Within DFT-r2SCAN, Sr2ZnO2ClBr in I4mm is found to have a cell volume (14 atoms) of 268.1 Å³ and a volume per atom of 19.15 Å³. Cu$_{3}$Mo$_{4}$YO$_{12}$ in #204 was studied in MACE-MPA-0 (machine-learned potential), where its cell volume V equals 459.3 Å³ and its number of formula units Z equals 2.